Computed values

We ran DFT-r2SCAN on Ta7ThN2 (space group P4/mmm) and found that its conventional cell volume is 174.8 Å³ and its number of atoms in the cell is 10. We ran DFT-PBEsol on Ni2FeMn (space group Pmmm) and found that its volume of the conventional unit cell is 43.32 Å³ and its number of atoms in the cell is 4. When Ag3W5 (space group Immm) is calculated with DFT-PBEsol, the cell volume is 254.8 Å³, the number of formula units Z is 2 and the volume per atom is 15.93 Å³. We ran DFT-r2SCAN on Ti3N5 (space group P4/mmm) and found that its unit-cell volume (Z = 1) is 83.76 Å³. We ran DFT-r2SCAN on NbTi2Ru (space group P4/mmm) and found that its unit cell volume is 63.80 Å³, its number of atoms in the cell is 4 and its volume per atom is 15.95 Å³. When Hf2ScN2 (space group Immm) is calculated with DFT-r2SCAN, the unit-cell volume is 140.4 Å³ and the number of atoms in the cell is 10. We ran DFT-PBE on BePt (space group P4/mmm) and found that its unit cell volume is 23.12 Å³, its number of formula units Z is 1 and its volume per atom is 11.56 Å³. We ran DFT-r2SCAN on AlPt3Mn (space group C2/c) and found that its cell volume is 294.8 Å³ and its number of formula units Z is 4. We ran DFT-PBEsol on Ca3H2I4 (space group I4/mmm) and found that its volume of the unit cell (Z = 2) is 678.0 Å³. When BeP2 (space group P21/c) is calculated with PET-OMAD-S+D3(BJ) (machine-learned potential), the volume of the unit cell (Z = 8) is 371.3 Å³. When YTOS (Y2Ti2O5S2) (space group I4/mmm) is calculated with r²SCAN+rVV10, the unit cell volume (22 atoms) is 323.8 Å³ and the volume per atom is 14.72 Å³. When NbTi2Si6 (space group C222) is calculated with DFT-PBE, the volume of the conventional unit cell is 258.5 Å³ and the number of atoms in the cell is 18. We ran rVV10 on Ge2S3Se (space group P-3m1) and found that its cell volume (12 atoms) is 255.2 Å³ and its volume per atom is 21.27 Å³. When barium disilicide (BaSi2) (space group P6/mmm) is calculated with SevenNet-0 (machine-learned potential), the unit cell volume (Z = 1) is 76.97 Å³. We ran DFT-r2SCAN on BaAu2Ga2 (space group P4/nmm) and found that its cell volume V (10 atoms) is 228.7 Å³. When Al3Co2RhHf3 (space group P-62m) is calculated with DFT-PBEsol, the unit cell volume (Z = 1) is 139.9 Å³.